First-principles data

Formula; Symmetry; System; Theory; Remark; Result
Ca4MgSe5; R-3m; at 300 K; r²SCAN+rVV10; -; "lattice thermal conductivity 6.6 W/(m K); isotopically pure lattice thermal conductivity 6.9 W/(m K); lattice thermal conductivity in 100 nm grains 4.9 W/(m K); lattice thermal diffusivity 4.1 mm²/s; isochoric heat capacity 1.60 MJ/(m³ K); heat capacity weighted anharmonic linewidth percent of frequency 1.5"
CuPt2S4; P2/m; at 300 K; DFT (r2SCAN); -; "lattice thermal conductivity (a) 11 W/(m K); lattice thermal conductivity (b) 11 W/(m K); lattice thermal conductivity (c) 8.1 W/(m K)"
In2S3; Cmc21; at 600 K; r²SCAN+rVV10; -; "lattice thermal conductivity 1.5 W/(m K); isotopically pure lattice thermal conductivity 1.5 W/(m K); lattice thermal conductivity in 100 nm grains 1.2 W/(m K); lattice thermal diffusivity 0.89 mm²/s; isochoric heat capacity 1.70 MJ/(m³ K); heat capacity weighted anharmonic linewidth percent of frequency 5.6"
orthorhombic CuAlTeSe; I2₁2₁2₁; for T = 600 K; DFT (r2SCAN); -; "lattice thermal conductivity 2.2 W/(m K); isotopically pure lattice thermal conductivity 2.2 W/(m K); lattice thermal conductivity in 100 nm grains 1.4 W/(m K); lattice thermal diffusivity 1.4 mm²/s; isochoric heat capacity 1.66 MJ/(m³ K); heat capacity weighted anharmonic linewidth percent of frequency 4.7"
3R-WS2; R3m; at 600 K; r²SCAN+rVV10; -; "lattice thermal conductivity 61 W/(m K); isotopically pure lattice thermal conductivity 70 W/(m K); lattice thermal conductivity in 100 nm grains 24 W/(m K); lattice thermal diffusivity 28 mm²/s; isochoric heat capacity 2.19 MJ/(m³ K); heat capacity weighted anharmonic linewidth percent of frequency 0.34"
CsCl-type CoSi; -; for T = 600 K; DFT (r2SCAN); "These force constants put the top of the spectrum at 397 cm⁻¹, where frozen waves give 421, so the fit is doubtful; metallic, and in good metals electrons carry most of the heat; the lattice part leaves out scattering by electrons, so may be too high"; "lattice thermal conductivity 5.1 W/(m K); isotopically pure lattice thermal conductivity 5.1 W/(m K); lattice thermal conductivity in 100 nm grains 4.6 W/(m K); lattice thermal diffusivity 1.3 mm²/s; isochoric heat capacity 3.79 MJ/(m³ K); heat capacity weighted anharmonic linewidth percent of frequency 3.1"
perovskite HoMnO₃; -; for T = 300 K; r²SCAN+U; -; "lattice thermal conductivity 5.3 W/(m K); isotopically pure lattice thermal conductivity 5.3 W/(m K); lattice thermal conductivity in 100 nm grains 3.8 W/(m K); lattice thermal diffusivity 1.8 mm²/s; isochoric heat capacity 2.91 MJ/(m³ K); heat capacity weighted anharmonic linewidth percent of frequency 2.0"
tetragonal Ba₃Sc₂O₅S; P4/mmm; for T = 300 K; DFT (r2SCAN); -; "lattice thermal conductivity (a) 4.3 W/(m K); lattice thermal conductivity (b) 4.3 W/(m K); lattice thermal conductivity (c) 1.7 W/(m K)"
orthorhombic CaNi₂O₃(O₂); Pmmn; for T = 600 K; r²SCAN+U; -; "lattice thermal conductivity 4.4 W/(m K); isotopically pure lattice thermal conductivity 4.5 W/(m K); lattice thermal conductivity in 100 nm grains 3.3 W/(m K); lattice thermal diffusivity 1.5 mm²/s; isochoric heat capacity 2.98 MJ/(m³ K); heat capacity weighted anharmonic linewidth percent of frequency 5.5"
orthorhombic La₂OTe₂; Ibam; for T = 300 K; r²SCAN+rVV10; -; "lattice thermal conductivity (a) 1.9 W/(m K); lattice thermal conductivity (b) 1.7 W/(m K); lattice thermal conductivity (c) 3.5 W/(m K)"
CuMoO₄-III; P1̄; for T = 300 K; DFT (r2SCAN); -; "lattice thermal conductivity 6.5 W/(m K); isotopically pure lattice thermal conductivity 6.6 W/(m K); lattice thermal conductivity in 100 nm grains 4.6 W/(m K); lattice thermal diffusivity 2.4 mm²/s; isochoric heat capacity 2.77 MJ/(m³ K); heat capacity weighted anharmonic linewidth percent of frequency 2.0"
triclinic Cu₂Mg(PO₄)₂; P1; for T = 300 K; DFT (r2SCAN); -; "lattice thermal conductivity 5.9 W/(m K); isotopically pure lattice thermal conductivity 6.0 W/(m K); lattice thermal conductivity in 100 nm grains 3.9 W/(m K); lattice thermal diffusivity 2.4 mm²/s; isochoric heat capacity 2.52 MJ/(m³ K); heat capacity weighted anharmonic linewidth percent of frequency 1.8"
2H-MoSe₂; -; for T = 600 K; r²SCAN+rVV10; -; "lattice thermal conductivity (a) 24 W/(m K); lattice thermal conductivity (b) 24 W/(m K); lattice thermal conductivity (c) 1.6 W/(m K)"
orthorhombic GeO; Pmn2₁; for T = 300 K; r²SCAN+rVV10; -; "lattice thermal conductivity (a) 25 W/(m K); lattice thermal conductivity (b) 3.1 W/(m K); lattice thermal conductivity (c) 12 W/(m K)"
tetragonal Ba₂ZnGe₂O₇; P4̄2₁m; for T = 300 K; DFT (r2SCAN); -; "lattice thermal conductivity 2.3 W/(m K); isotopically pure lattice thermal conductivity 2.3 W/(m K); lattice thermal conductivity in 100 nm grains 1.6 W/(m K); lattice thermal diffusivity 1.1 mm²/s; isochoric heat capacity 2.00 MJ/(m³ K); heat capacity weighted anharmonic linewidth percent of frequency 3.1"
orthorhombic Cu₂SiS₃; Cmc2₁; for T = 600 K; DFT (r2SCAN); -; "lattice thermal conductivity (a) 2.6 W/(m K); lattice thermal conductivity (b) 2.6 W/(m K); lattice thermal conductivity (c) 2.8 W/(m K)"